Simulation summary

r2SCAN+rVV10 run on orthorhombic Bi6CuZr6S19Cl5 (Pmn2_1, orthorhombic) finished: volume of the conventional unit cell (74 atoms) = 1815 Å³
SevenNet-l3i5 (machine-learned potential) run on YAlSi (Cmcm) finished: volume of the conventional unit cell (12 atoms) = 236.5 Å³
DFT-PBEsol run on tetragonal Li2O (P4_2/mnm, tetragonal) finished: volume of the conventional unit cell (Z = 2) = 56.13 Å³
DFT-r2SCAN run on monoclinic Ca16Si14BAsN32 (P2, monoclinic) finished: volume of the conventional unit cell (64 atoms) = 761.6 Å³
DFT-PBEsol run on V2MoCu (P4/nmm) finished: volume of the conventional unit cell (8 atoms) = 105.4 Å³, volume per atom = 13.18 Å³
DFT-PBEsol run on half-Heusler TiPtGe (F-43m, cubic) finished: volume of the conventional unit cell (12 atoms) = 207.4 Å³
PET-OMat-S (machine-learned potential) run on trigonal TaNbVN3 (P3m1, trigonal) finished: volume of the conventional unit cell = 61.69 Å³, number of atoms in the cell = 6, volume per atom = 10.28 Å³
MACE-MPA-0 (machine-learned potential) run on orthorhombic ordered BaCd0.5Hg0.5S2 (Pmn2_1, orthorhombic) finished: volume of the conventional unit cell (16 atoms) = 460.6 Å³, volume per atom = 28.79 Å³
DFT-PBEsol run on orthorhombic WN (Pnma, orthorhombic) finished: volume of the conventional unit cell = 79.99 Å³, number of atoms in the cell = 8
DFT-r2SCAN run on tetragonal BaCaCu4O4 (I-4m2, tetragonal) finished: volume of the conventional unit cell = 299.6 Å³, number of formula units Z = 2
r2SCAN+rVV10 run on Ca3Ir4Ge4 (I-43m) finished: volume of the conventional unit cell (22 atoms) = 432.1 Å³
DFT-PBEsol run on orthorhombic ordered Ga0.5Al0.5Sb0.5As0.5 (Pmm2, orthorhombic) finished: volume of the conventional unit cell (4 atoms) = 103.3 Å³
r2SCAN+U run on tetragonal Cu3BeO4 (P4_2/mmc, tetragonal) finished: volume of the conventional unit cell (Z = 2) = 155.5 Å³, volume per atom = 9.720 Å³
DFT-HSE06 run on monoclinic B2SO6 (C2, monoclinic) finished: volume of the conventional unit cell (18 atoms) = 166.0 Å³
DFT-HSE06 run on MgVSe2 (C2/m) finished: volume of the conventional unit cell (Z = 2) = 157.4 Å³
DFT-PBEsol run on tetragonal Zr2TiGa2 (P4/mbm, tetragonal) finished: volume of the conventional unit cell (Z = 2) = 183.9 Å³, volume per atom = 18.39 Å³